{"compound": "Rb2CeSnS4", "space_group": "P2/m, no. 10", "method": "r²SCAN+rVV10", "theoretical least direct gap with spin-orbit coupling [eV]": 0.19}
{"compound": "AgZnAl2", "space_group": "R-3m, no. 166", "method": "r²SCAN", "superconducting gap [meV]": 0.039, "London penetration depth [nm]": 31, "coherence length [nm]": 4400, "Sommerfeld coefficient with phonon enhancement [mJ/(K² mol of formula units)]": 3.5, "states of both spins at Fermi level [per eV per atom]": 0.26, "plasma energy [eV]": 7.5}
{"compound": "Ga-jadeite (NaGaSi2O6)", "method": "HSE06", "theoretical band gap [eV]": 6.4}
{"compound": "Mg2IrH7", "space_group": "R-3m", "method": "HSE06", "theoretical least direct gap [eV]": 5.32, "theoretical band gap with spin-orbit coupling [eV]": 4.99, "theoretical least direct gap with spin-orbit coupling [eV]": 5.33}